With r2SCAN+U, we obtain for Ge2O7SrV (C2, no. 5) an average Bader charge of Sr of 1.65 e, an average Bader charge of Ge of 2.48 e, an average Bader charge of V of 2.29 e and an average Bader charge of O of -1.27 e. Calculations on Al2Hf2Pt (P4/mbm, no. 127) with r2SCAN meta-GGA yield an average Bader charge of Hf of 1.27 e and an average Bader charge of Pt of -3.47 e. With r2SCAN meta-GGA, we obtain for F8La2Pb (C2/m, no. 12) an average Bader charge of Pb of 1.65 e, an average Bader charge of La of 2.39 e and an average Bader charge of F of -0.80 e. With r2SCAN meta-GGA, we obtain for MgNiSn2 (Cmcm) an average Bader charge of Mg of 1.54 e, an average Bader charge of Ni of -0.93 e and an average Bader charge of Sn of -0.31 e. With r2SCAN+rVV10, we obtain for BeBr4Cs2 (P21/m, no. 11) an average Bader charge of Cs of 0.85 e, an average Bader charge of Be of 1.68 e and an average Bader charge of Br of -0.85 e. With r2SCAN meta-GGA, we obtain for Al4CaPd2Sr (Amm2, no. 38) an average Bader charge of Sr of 1.33 e, an average Bader charge of Ca of 1.39 e, an average Bader charge of Pd of -3.08 e and an average Bader charge of Al of 0.86 e. Calculations on antiperovskite OSnYb3 with r2SCAN meta-GGA yield an average Bader charge of Yb of 1.25 e, an average Bader charge of Sn of -2.24 e and an average Bader charge of O of -1.51 e. Calculations on Hf3Te8V (R-3m, no. 166) with r2SCAN+rVV10 yield an average Bader charge of Hf of 1.78 e, an average Bader charge of V of 1.17 e and an average Bader charge of Te of -0.82 e.